| Compound | Symmetry | Functional | Remark | Result |
|---|---|---|---|---|
| tetragonal Ba2Ca2PBiS | I4mm | DFT-r2SCAN | - | cell volume V 473.8 Å³; number of atoms in the cell 14; volume per atom 33.84 Å³ |
| tetragonal SnGe3 | I-42d | DFT-HSE06 | - | cell volume V 411.5 Å³; number of formula units Z 4; volume per atom 25.72 Å³ |
| half-Heusler MgCuSb | - | PET-OMAD-S (machine-learned potential) | - | cell volume V 233.8 Å³; number of formula units Z 4 |
| rhombohedral ordered ZnS0.6Se0.4 | R3m | Stillinger-Weber (force field) | - | cell volume V (hexagonal axes, 30 atoms) 632.8 Å³ |
| monoclinic MgSn2HgTe4 | P2/m | PET-OMAD-S (machine-learned potential) | - | cell volume V 229.1 Å³; number of formula units Z 1 |
| orthorhombic BaSrSnO4 | Cmc21 | DFT-PBEsol | - | cell volume V (Z = 4) 435.5 Å³ |
| tetragonal ScNiPt2 | P4/mmm | DFT-r2SCAN | - | cell volume V (Z = 1) 59.00 Å³; volume per atom 14.75 Å³ |
| monoclinic Zr4N5 | C2/m | DFT-r2SCAN | - | cell volume V 237.8 Å³; number of formula units Z 2 |
| rhombohedral V6BiSb3 | R3m | DFT (LDA) | - | cell volume V (hexagonal axes) 516.3 Å³; number of atoms in the cell 30; volume per atom 17.21 Å³ |
| triclinic Ga4Al3As7 | P1 | DFT (LDA) | - | cell volume V 315.6 Å³; number of formula units Z 1 |
| tetragonal Ti3MoC4 | I4/mmm | DFT-PBEsol | - | cell volume V 158.2 Å³; number of atoms in the cell 16 |
| rhombohedral Ni5AuSn6 | R-3 | DFT-r2SCAN | - | cell volume V (hexagonal axes) 644.0 Å³; number of formula units Z 3; volume per atom 17.89 Å³ |
| tetragonal Ba4PbZr5O15 | P4/mmm | DFT-PBE | - | cell volume V (25 atoms) 375.8 Å³; volume per atom 15.03 Å³ |
| VTaC2 | P4/mmm | optB86b-vdW | - | cell volume V 40.75 Å³; number of atoms in the cell 4 |
| tetragonal PrZr2Ir2 | I4/mmm | DFT-r2SCAN | - | cell volume V (Z = 2) 226.2 Å³ |
| monoclinic BiSbSe3 | P2/m | r2SCAN+D3(BJ)-ATM+SOC | - | cell volume V (Z = 2) 281.5 Å³ |
| orthorhombic LaRhSe3 | Pnma | DFT-r2SCAN | - | cell volume V 446.0 Å³; number of atoms in the cell 20 |
| antiperovskite Ni3ZnN | - | DFT (LDA) | - | cell volume V (5 atoms) 49.72 Å³ |
| WMoO6 | P4/nmm | MACE-MPA-0 (machine-learned potential) | - | cell volume V 232.9 Å³; number of formula units Z 2 |
| tetragonal Hf2CrMoN4 | P4mm | DFT-PBE | not the ground state | cell volume V (Z = 1) 86.07 Å³; volume per atom 10.76 Å³ |
| orthorhombic CsErZnSe3 | Cmcm | r2SCAN+rVV10 | - | cell volume V (Z = 4) 698.2 Å³; volume per atom 29.09 Å³ |
| C12H12N2O4S2 | C2/c | r2SCAN+rVV10 | - | cell volume V (Z = 4) 1317 Å³; volume per atom 10.29 Å³ |
| rhombohedral GaScO3 | R3c | PET-MAD-S 1.6 (machine-learned potential) | - | cell volume V (hexagonal axes) 319.5 Å³; number of formula units Z 6; volume per atom 10.65 Å³ |
| rhombohedral Ca3Si8H | R-3m | DFT-r2SCAN | - | cell volume V (hexagonal axes) 1470 Å³; number of atoms in the cell 72 |
| Nd3Ni13B2 | P6/mmm | r2SCAN+D4 | - | cell volume V 231.7 Å³; number of atoms in the cell 18; volume per atom 12.87 Å³ |
| Cu9Ni2Au | P4/mmm | r2SCAN-L | - | cell volume V 144.9 Å³; number of formula units Z 1; volume per atom 12.08 Å³ |
| monoclinic K3RbLi2Bi2 | Pm | MACE-MPA-0 (machine-learned potential) | - | cell volume V 307.8 Å³; number of formula units Z 1 |
| orthorhombic Ti2NbAl5 | Pmm2 | DFT-HSE06 | - | cell volume V 127.1 Å³; number of formula units Z 1 |
| MnVS4 | Cmmm | MACE-MPA-0 (machine-learned potential) | - | cell volume V (Z = 2) 206.0 Å³; volume per atom 17.17 Å³ |
| orthorhombic In2GaAs3 | Imm2 | DFT-r2SCAN | - | cell volume V 317.6 Å³; number of atoms in the cell 12 |
| FeSi-type osmium monosilicide | - | DFT-PBE | - | cell volume V (Z = 4) 109.7 Å³; volume per atom 13.71 Å³ |
| LuBN2 | R-3m | r2SCAN+rVV10 | - | cell volume V (hexagonal axes) 157.2 Å³; number of atoms in the cell 12 |